{"formula": "Nb3Fe8Ga", "sg": "R3m", "xc": "DFT (r2SCAN)", "local magnetic moment on Ga [μ_B]": -0.07}
{"formula": "CuCrF6", "sg": "P-1", "xc": "r²SCAN+U", "local magnetic moment on Cu [μ_B]": -0.83, "local magnetic moment on Cr [μ_B]": 1.62}
{"formula": "MnRu4Al3", "sg": "Pmmm", "xc": "DFT (r2SCAN)", "local magnetic moment on Mn [μ_B]": 3.23}
{"formula": "TlCdPaBr6", "sg": "P-31c", "xc": "r²SCAN+rVV10", "local magnetic moment on Cd [μ_B]": 0.31, "local magnetic moment on Pa [μ_B]": 1.16}
{"formula": "NiMn4O8", "sg": "C2/m", "xc": "r²SCAN+U", "local magnetic moment on Ni [μ_B]": -1.66}
{"formula": "VFe5Pt6", "sg": "Cmmm", "xc": "DFT (r2SCAN)", "local magnetic moment on V [μ_B]": -1.74}
{"formula": "Fr2Cu3CoF12", "sg": "C2/m", "xc": "r²SCAN+U", "local magnetic moment on Co [μ_B]": 3.01}
{"formula": "HgCr2Se3S", "sg": "Imm2", "xc": "DFT (r2SCAN)", "local magnetic moment on S [μ_B]": -0.08}
{"formula": "Ta2MoCo9", "sg": "P4/mmm", "xc": "DFT (r2SCAN)", "local magnetic moment on Ta [μ_B]": -0.25, "local magnetic moment on Mo [μ_B]": -0.35}
{"formula": "Mn2TaSe4", "sg": "P-1", "xc": "DFT (r2SCAN)", "local magnetic moment on Ta [μ_B]": 0.05}
{"formula": "Mg14CoNi", "sg": "Amm2", "xc": "DFT (r2SCAN)", "local magnetic moment on Co [μ_B]": 1.77, "local magnetic moment on Ni [μ_B]": 0.10}
{"formula": "SrPdSbO6", "sg": "P312", "xc": "DFT (r2SCAN)", "local magnetic moment on Pd [μ_B]": 0.24, "local magnetic moment on O [μ_B]": 0.11}
{"formula": "CsK2CrO4", "sg": "I-42m", "xc": "r²SCAN+U", "local magnetic moment on Cr [μ_B]": 0.78}
{"formula": "(CH3NH3)2KRuBr6", "sg": "P-3m1", "xc": "r²SCAN+rVV10", "local magnetic moment on Ru [μ_B]": 0.79}
{"formula": "Na3In3RhO8", "sg": "R-3m", "xc": "DFT (r2SCAN)", "local magnetic moment on Rh [μ_B]": 0.59}
{"formula": "Ni5Pt", "sg": "P-62m", "xc": "DFT (r2SCAN)", "local magnetic moment on Pt [μ_B]": 0.38}
{"formula": "Ti5Mn4Co", "sg": "P4/mmm", "xc": "DFT (r2SCAN)", "local magnetic moment on Co [μ_B]": -1.07}
{"formula": "LaCeO2I2", "sg": "P4mm", "xc": "r²SCAN+rVV10", "local magnetic moment on Ce [μ_B]": 0.94}
{"formula": "V2Mn3Al", "sg": "Cmmm", "xc": "DFT (r2SCAN)", "local magnetic moment on V [μ_B]": -2.07, "local magnetic moment on Al [μ_B]": -0.10}
{"formula": "Na2UTe3", "sg": "C2/m", "xc": "r²SCAN+rVV10", "local magnetic moment on U [μ_B]": 2.23}
{"formula": "Li2PuO4", "sg": "Pnma", "xc": "r²SCAN+U", "local magnetic moment on Pu [μ_B]": 1.90}
{"formula": "FeIr2Pd", "sg": "R-3m", "xc": "DFT (r2SCAN)", "local magnetic moment on Fe [μ_B]": 3.02, "local magnetic moment on Ir [μ_B]": 0.12, "local magnetic moment on Pd [μ_B]": -0.13}
{"formula": "K2Pa2PuTe6", "sg": "C2/m", "xc": "r²SCAN+rVV10", "local magnetic moment on Pa [μ_B]": 1.21, "local magnetic moment on Pu [μ_B]": 5.26}
{"formula": "FePd2Au", "sg": "R3m", "xc": "DFT (r2SCAN)", "local magnetic moment on Fe [μ_B]": 3.33}